Calculated properties

compound, symmetry, theory, remark, result
AlAuS2, #122, PET-OMat-S+D3(BJ) (machine-learned potential), -, unit-cell volume 328.7 Å³; number of formula units Z 4
Ba4N2FBr, #166, DFT-HSE06, -, cell volume V (hexagonal axes) 624.5 Å³; number of atoms in the cell 24
SrMnO3, P63/mmc, LDA+U, not the ground state, conventional cell volume 118.7 Å³; number of atoms in the cell 10; volume per atom 11.87 Å³
CuFeNiCo, #25, CHGNet 0.3.0 (machine-learned potential), -, unit-cell volume 90.06 Å³; number of formula units Z 2; volume per atom 11.26 Å³
InZn2As2, #139, HSEsol+SOC, -, cell volume V 206.7 Å³; number of atoms in the cell 10
ZnCu3O4, #218, DFT-r2SCAN, -, conventional cell volume (16 atoms) 161.1 Å³
La3Rh2Al9, Immm, DFT-r2SCAN, -, cell volume V 559.7 Å³; number of formula units Z 2
AlB2-type YB2, -, DFT-r2SCAN, -, cell volume V (3 atoms) 36.44 Å³
Ag3Y3Ge2Si, #189, DFT-r2SCAN, -, unit cell volume (9 atoms) 183.5 Å³
TaSc2RbO6, #148, PBE0, -, unit cell volume (hexagonal axes) 517.8 Å³; number of atoms in the cell 30
Ge2Si3O10, #5, rigid-ion Morse (force field), -, unit cell volume 713.8 Å³; number of formula units Z 2; volume per atom 23.79 Å³
SnC2O6, C222, SevenNet-l3i5 (machine-learned potential), -, cell volume 226.3 Å³; number of atoms in the cell 18
HfTa3C4, #139, DFT-PBEsol, -, volume of the unit cell 179.3 Å³; number of atoms in the cell 16; volume per atom 11.20 Å³
wurtzite AlAs, P63mc, DFT-HSE06, -, conventional cell volume (4 atoms) 91.74 Å³; volume per atom 22.94 Å³
Bi2Ba6SbAs, #14, r2SCAN+rVV10, -, cell volume 932.8 Å³; number of formula units Z 2
IrGe2, #225, BLYP, -, volume of the conventional unit cell (Z = 4) 228.3 Å³